Calculated properties

compound & space group & method & unit cell volume (Z = 2) [Å³] & volume per atom [Å³] \\
\hline
Ga2 I4 Sr1 & Cmmm & r²SCAN+rVV10 & 549.9 & 39.28 \\